First-principles data

cubic Mg₆In₂N [Fm3̄m] by SCAN+rVV10 -> cell volume 677.5 Å³, number of formula units Z 4, volume per atom 18.82 Å³
trigonal AgPbIrF₆ [P312] by r²SCAN -> cell volume (Z = 1) 146.0 Å³
Ag2NiSn [Pmm2] by RPBE -> volume of the conventional unit cell (Z = 2) 144.4 Å³, volume per atom 18.05 Å³
ZrZnAg2 [I-4m2] by r²SCAN -> cell volume 139.8 Å³, number of atoms in the cell 8
trigonal K₃H₂F [P3̄m1] by HSE06 -> unit cell volume (Z = 1) 128.5 Å³
triclinic BiTe₂I₄ [P1̄] by LDA -> cell volume (14 atoms) 554.0 Å³
monoclinic BaSnSb₂S₆ [Cc] by r²SCAN -> cell volume 1194 Å³, number of atoms in the cell 40
Cd3Ir2Ag [P4/mmm] by HSE06 -> conventional cell volume (6 atoms) 103.3 Å³